Computed values

When AlInLi₂Se₄ (I4̄) is calculated with HSE06 hybrid DFT, the cell volume V is 395.6 Å³ and the number of formula units Z is 2. When AgGa₃La₂Pd₄ (P4̄m2) is calculated with r2SCAN meta-GGA, the unit cell volume is 199.1 Å³, the number of formula units Z is 1 and the volume per atom is 19.91 Å³. We ran vdW-DF-cx on Se₄W₃ (P6₃/m) and found that its unit cell volume (Z = 2) is 287.1 Å³. When GaSc (Pm3̄m) is calculated with GGA-PBE, the volume of the unit cell (Z = 1) is 37.89 Å³.